First-principles data

HfNbSnS$_6$ (P$\bar{3}$1c, no. 163)
functional: HSE06+D3(BJ)
remark: doubtful: it includes the strain energy of another functional's geometry
energy relative to the P312 order: 1.345 meV/atom